Calculated properties

potassium red bronze (KMo$_{3}$O$_{9}$), r2SCAN+U relaxed structure by LC-ωPBE -> computed E$_{g}$ 5.40 eV